DFT results

r2SCAN meta-GGA run on La2CrAlO6 in No. 123 (remark: not the ground state) finished: total magnetic moment = 3.0 μB/formula unit
DFT (PBEsol) run on CaLaIrCo in No. 38 (remark: another spin order may be lower) finished: magnetic moment = 0.65 μB per formula unit
r2SCAN meta-GGA run on Hf4Ir4Co2Ni2AlGa3 in No. 42 (remark: another spin order may be lower) finished: total magnetic moment per formula unit = 2.86 μB
DFT (PBEsol) run on CoNi3Ag2Sn2 in Pm (remark: another spin order may be lower) finished: magnetic moment = 1.60 μB per formula unit